Compound, Space group, Case, Functional, Remark, Result
MnAl2Se3S, "P1, triclinic", -, GW (G₀W₀@r2SCAN), -, computed smallest direct gap 4.12 eV; computed energy gap including spin-orbit interaction 4.07 eV; Z_VBM 0.77; quasiparticle residue at the bottom of the conduction band 0.76
stannite-type copper cadmium tin selenide, -, holes in the valence band, r2SCAN + SOC, "The undoped crystal's own electrons and holes change the coefficient by 10 μV/K or more up to 10¹⁹ per cm³ at 300 K, up to 10²⁰ at 600 K and up to 10²⁰ at 900 K, and the second set's often at heavier doping and lower temperature too. Those values, of which some even have their sign reversed, hang on the gap, and on giving electrons and holes the same relaxation time. r2SCAN can close a real gap", thermoelectric power at 900 K and a carrier density of 1e+18 cm⁻³ -45 uV/K; thermoelectric power at 900 K and a carrier density of 1e+19 cm⁻³ -15 uV/K; thermoelectric power at 900 K and a carrier density of 1e+20 cm⁻³ 197 uV/K; thermoelectric power at 900 K and a carrier density of 1e+21 cm⁻³ 153 uV/K
Heusler NbCo2Al, -, +1.6% biaxial strain parallel to (001), rSCAN, -, computed bandgap 0.00 eV
Ru3CN2, "Amm2, orthorhombic", in the unit cell of Ta3CN2, PBEsol, -, lowest zone-center optical phonon frequency (negative if imaginary) -182.8 1/cm
a-Si32.5Sr10.8O18.7N38, -, -, r2SCAN+rVV10, a learned potential made the glass; this method failed its lab check; its conductivities tend to be low, "thermal conductivity (Allen-Feldman, 600 K) 0.997 W/m·K"
Ba2RhIrO6, "C2/m, monoclinic", -, r2SCAN, -, Rh-site Vzz 3.99 ×10²¹ V/m²; electric field gradient asymmetry η at the rhodium nucleus 0.76
gadolinium cuprate, "I4/mmm, tetragonal", -, PBEsol, -, formation energy per atom -2.75 eV atom⁻¹
Pd3In2S2, R-3m, -, r2SCAN, -, average QTAIM atomic volume of Pd 17.5 Å3; average QTAIM atomic volume of In 19.3 Å3; average QTAIM atomic volume of S 20.8 Å3